First-principles data

formula & symmetry & system & functional & CO adsorption energy (HSE06+D4) [eV] \\
\hline
Bi2O2Se & I4/mmm & (001) surface & the study of adsorption in HSE06+D4 (starting from r²SCAN+rVV10's structures) & -0.35 \\